## CsTlAgCl4 (Cmcm, No. 63)
r²SCAN+rVV10 results
energy above hull: 84 meV/atom
cohesive energy: 2.95 eV/atom
states at Fermi level: 0.38 per eV per atom
unenhanced Sommerfeld coefficient: 6.30 mJ/(mol K²)
density: 4.71 g/cm³
formation energy with spin-orbit coupling: -1.271 eV/atom

## Y3Se (R-3m, No. 166)
r²SCAN+rVV10 results
energy above hull: 42 meV/atom
cohesive energy: 4.91 eV/atom
states at Fermi level: 0.70 per eV per atom
unenhanced Sommerfeld coefficient: 6.64 mJ/(mol K²)
density: 4.83 g/cm³